Compound	Symmetry	Theory	Unit cell volume [Å³]	Number of atoms in the cell
ordered Mg0.5Zn0.5O	Pmmn, #59	PET-OMat-S (machine-learned potential)	79.44	8